{"compound": "InZn3", "system": "(001) thin film, around 8 angstroms thick, outermost indium swapped out for cadmium", "method": "LDA", "work function [eV]": 4.5}
{"compound": "La2PdAl4Ge2", "space_group": "I4/mmm", "system": "(001) surface", "method": "r2SCAN", "work function [eV]": 2.0}
{"compound": "AlNi2ScY (011) surface", "space_group": "Imm2", "system": "top layer Sc, then Ni", "method": "r2SCAN", "work function [eV]": 3.4}
{"compound": "CaGe2Ir2 (103) surface", "space_group": "I4/mmm", "system": "top layer Ir, then Ge", "method": "r2SCAN", "work function [eV]": 4.2}
{"compound": "Ca3YTi4O12", "space_group": "Pm", "system": "(001) surface, ending in 2 O over Ca, O, 2 Ti and O", "method": "r2SCAN", "work function [eV]": 3.2}
{"compound": "Al2NbTi3 (02-21) surface", "space_group": "P-3m1", "method": "PBEsol", "work function [eV]": 3.7}
{"compound": "GaSn2Bi", "space_group": "I-42d", "system": "(110) surface, 6.8 Å film", "method": "r2SCAN", "remark": "doubtful", "work function [eV]": 4.4}
{"compound": "ZnCr2Te4", "space_group": "Fd-3m", "system": "(110) surface, ending in half a plane of Te over ZnCrTe2", "method": "r²SCAN+rVV10", "work function [eV]": 5.0}
{"compound": "BaPtGa3", "system": "(100) film, about 11 Å thick", "method": "HSE06", "work function [eV]": 3.6}
{"compound": "Co2Ni2InSb", "space_group": "P-6m2", "system": "(11-20) surface, 6.4 Å film", "method": "PBEsol", "remark": "not the ground state", "work function [eV]": 4.7}
{"compound": "N5Sc6 (131) surface", "space_group": "C2/m", "method": "r2SCAN", "work function [eV]": 2.5}
{"compound": "IrNiO4 (101) surface", "space_group": "I41md", "system": "top layer Ni, then O", "method": "r2SCAN", "work function [eV]": 4.6}
{"compound": "B2C2Er (100) surface", "space_group": "P4/mbm", "system": "top layer B, then C", "method": "r2SCAN", "work function [eV]": 5.8}
{"compound": "CuNi3O6 (01-1) surface", "space_group": "P-1", "method": "r2SCAN", "work function [eV]": 6.5}
{"compound": "Ca2LiNZn (111) surface", "space_group": "P4/mmm", "method": "r2SCAN", "work function [eV]": 3.2}
{"compound": "O6Rh2Te (110) surface", "space_group": "P42/mnm", "system": "top layer 3 O, then Rh4Te2O6", "method": "r2SCAN", "work function [eV]": 6.2}